DFT results

- CaGe2Ni [Cmcm]: r2SCAN C_v(50 K) 26.8 J/(mol K), C_v(100 K) 63.2 J/(mol K), C_v(200 K) 87.6 J/(mol K), C_v(298 K) 94.0 J/(mol K), C_v(600 K) 98.4 J/(mol K), C_v(1000 K) 99.2 J/(mol K)
- Ca6SSe5 [C2/m]: r²SCAN+rVV10 C_v(50 K) 79 J/(mol K), C_v(100 K) 193 J/(mol K), C_v(200 K) 265 J/(mol K), C_v(298 K) 283 J/(mol K), C_v(600 K) 295 J/(mol K), C_v(1000 K) 298 J/(mol K)